HSE06 hybrid DFT gives MgPtIrO₆ in P3̄1c a theoretical bandgap energy of 1.25 eV.
r²SCAN with HSE06 band edges predicts that an Al monovacancy (VAl) in ordered In₀.₅Al₀.₅P in P4̄m2 has an emission bandwidth at 300 K for electron capture by a center of charge -1 of 0.25 eV.